Simulation summary

According to r2SCAN+rVV10 with HSE06 band edges, iron substituting for germanium in SnGeS3 in P21/c (in the growth that favours it most) (remark: further charges may be stable) has an E_form (E_F at midgap) of 0.28 eV.
At the r2SCAN with HSE06 band edges level, iodine substituting for tellurium in CoGeTe in Pbca (in the growth that favours it most) shows a formation energy at the VBM for charge state +1 of 1.20 eV and a formation energy at the VBM for charge state 0 of 1.98 eV.
According to DFT-r2SCAN, PtPdNb2 in Cmmm has an unscreened Drude plasma frequency ħω_p of 6.43 eV, a minimum unscreened ħω_p over polarizations of 6.34 eV, an energy of the lowest plasmon mode of 13.16 eV, a −ε_1/ε_2 at 633 nm of 0.41, a solar absorptance of an opaque sample of 34 % and a luminous transmittance of a 10 nm thick film of 19 %.
At the r2SCAN with HSE06 band edges level, a silicon vacancy in pyrochlore scandium disilicate (in the growth that favours it most) (remark: further charges may be stable) shows a formation energy at the VBM for charge state +1 of 6.09 eV, a formation energy at the VBM for charge state 0 of 7.23 eV, a formation energy at the VBM for charge state -1 of 9.68 eV, a formation energy at the VBM for charge state -2 of 11.62 eV, a formation energy at the VBM for charge state -3 of 13.31 eV and a formation energy at the VBM for charge state -4 of 15.63 eV.
According to DFT-PBEsol, LaCuAl5 in P4/mmm (remark: without LO-TO splitting) has a highest-frequency Γ mode without LO–TO splitting of 332 cm⁻¹.
According to r2SCAN+rVV10, Pm-3m HfIr3(110) on Pmc21 ScAlN2(110) [wurtzite (10-10)] (remark: this method failed a lab check: work of separation) has a work of separation per unit area of 3.13 J/m2.
According to DFT-PBEsol, Re8U3Sc in P3m1 has a theoretical density of 17.82 g/cm^3, an average nearest-neighbor distance ⟨d_NN⟩ of 2.696 Å, a lattice constant a of 5.373 Å, a unit-cell parameter c of 8.383 Å, an average distance from U to the nearest atom of 2.815 Å and an average distance from Sc to the nearest atom of 3.031 Å.
According to r2SCAN+rVV10, CrTa2Te6 in P-1 has a volume dependence of the magnetic moment, ∂ln m/∂ln V of 0.85 and a modulus of hydrostatic compression of 25.6 GPa.
At the r2SCAN+rVV10 level, an atomically thin sheet of Nb2SnPtS8 in Pm (1 layer) shows a work function Φ of 6.0 eV.
According to r2SCAN linear response, Ag3B7O13Br in F-43c (transition: Néel) has a Curie-Weiss temperature from linear response of -66 K.
At the PBEsol+DMFT level, Cr2VAl2N5 in R3m shows a maximum dynamically screened moment of a d shell in the paramagnetic state of 2.824 μ_B and an instantaneous d-shell moment (maximum over sites) of 3.039 μ_B.
According to r2SCAN+rVV10, NaGeBr3 in R3c has a Ge quadrupolar coupling magnitude of 10.6 MHz, a highest NQR transition frequency for Ge of 1.76 MHz, a principal component of the electric field gradient at the bromine site of 26.0 ×10²¹ V/m², an EFG asymmetry parameter η at the Br site of 0.23, a Br quadrupolar coupling magnitude of 194 MHz and a highest NQR transition frequency for Br of 97.9 MHz.